Computed values

cubic CsMnC3N3 (Fm-3m, No. 225), ε = -2.25% along [111], all other strain components zero by PET-OMat-S (machine-learned potential) => energy relative to the unstrained cell 2.617 meV/atom, uniaxial stress, positive in tension -2.367 GPa
La2PdCuO6 (R-3), +2% biaxial strain in the (0001) plane by MACE-MPA-0 (machine-learned potential) => energy relative to the unstrained cell 7.441 meV/atom, mean in-plane stress, positive in tension 4.712 GPa
B2 W0.5Mo0.5 (Pm-3m, No. 221), +2% biaxial (001) strain at constant perpendicular cell length by EAM (force field) => energy relative to the unstrained cell 27.19 meV/atom, mean in-plane stress, positive in tension 13.33 GPa
cubic perovskite rubidium magnesium trichloride, +1% biaxial (110) strain at constant perpendicular cell length by PBEsol => energy relative to the unstrained cell 1.026 meV/atom, mean in-plane stress, positive in tension 0.799 GPa
trigonal ordered MgS0.5Te0.5 (P3m1, No. 156), biaxially strained by +1.5% in the (0001) plane by r2SCAN => energy relative to the unstrained cell 2.969 meV/atom, mean in-plane stress, positive in tension 1.138 GPa
rhombohedral MgLa2GeO6 (R-3, No. 148), +3% uniaxial strain parallel to [11-20] by MS-PBEl => energy relative to the unstrained cell 6.495 meV/atom, uniaxial stress, positive in tension 6.343 GPa
ScGa2AlN4 (Pmm2), +1% uniaxial strain along [100] by N12 => energy relative to the unstrained cell 0.860 meV/atom, uniaxial stress, positive in tension 2.487 GPa
RbYS2 (R-3m), +2.4% shear strain between [11-20] and [0001] by PBEsol => energy relative to the unstrained cell 1.346 meV/atom, shear stress 0.680 GPa
tetragonal CsRbNbCl4Br2 (I-4m2, No. 119), +1.5% uniaxial strain parallel to [001] by SevenNet-l3i5 (machine-learned potential) => energy relative to the unstrained cell 0.163 meV/atom, uniaxial stress, positive in tension 0.099 GPa
MoSi2-type Au2Al, biaxially strained by +2% in the (110) plane by r²SCAN+SOC (remark: doubtful) => energy relative to the unstrained cell 6.804 meV/atom
beta-PbO2 (P42/mnm), +1.5% uniaxial strain along [100] by SOGGA (remark: doubtful: the cells may differ in a second way, such as a distortion that only some of them made, so their differences needn't come from the stated change) => energy relative to the unstrained cell 0.140 meV/atom, uniaxial stress, positive in tension 0.625 GPa
monoclinic Mg2SnPbS2Se2 (Cm, No. 8), -2% uniaxial strain parallel to [001] by PBEsol => energy relative to the unstrained cell 1.353 meV/atom, uniaxial stress, positive in tension -0.964 GPa